| Crystal | Symmetry | Functional | Result |
|---|---|---|---|
| Ta₄C₃Si | Pmm2 | r2SCAN | volume of the unit cell 103.6 Å³; number of formula units Z 1 |
| Zr₂ZnAl₃ | R-3m | PET-OMat-S (machine-learned potential) | cell volume (hexagonal axes, Z = 3) 314.2 Å³ |
| 2H-CuAlO₂ | P6₃/mmc | r2SCAN+D3(BJ) | unit cell volume 78.25 Å³; number of atoms in the cell 8 |
| Ti₂NbAl₃ | Cmmm | r2SCAN | conventional cell volume 194.4 Å³; number of formula units Z 2; volume per atom 16.20 Å³ |
| Ag₄Cu₅ | P-1 | r2SCAN+rVV10 | unit cell volume 125.3 Å³; number of atoms in the cell 9 |
| Co₄NiCu₅ | P3m1 | MACE-MPA-0 (machine-learned potential) | unit cell volume 114.2 Å³; number of formula units Z 1 |
| TiTaSi | P4/nmm | r2SCAN | unit cell volume 99.07 Å³; number of atoms in the cell 6 |
| LaBiGa₂O₆ | I-42m | PBEsol | conventional cell volume (Z = 2) 231.1 Å³ |